Calculated properties

orthorhombic Cd1 O6 Pb1 U1 (space group Pmma, No. 51)
functional: r²SCAN
remark: no self-trapped carrier was found
self-trapping energy E$_{ST}$ for electrons: 0.00 eV